First-principles data

When ordered Cd0.25Zn0.75Se [#25] is calculated with MS0, the unit cell volume is 194.2 Å³ and the number of atoms in the cell is 8.
When TaCsB2O6 [#31] is calculated with DFT-PBE, the conventional cell volume (Z = 2) is 301.2 Å³.
When As2Sb2S3Te3 [#8] is calculated with PBE+D3(BJ), the unit cell volume is 505.6 Å³ and the number of formula units Z is 2.
We ran DFT-r2SCAN on BaBeF4 (barium tetrafluoroberyllate) [#62] and found that its cell volume V (Z = 4) is 328.8 Å³ and its volume per atom is 13.70 Å³.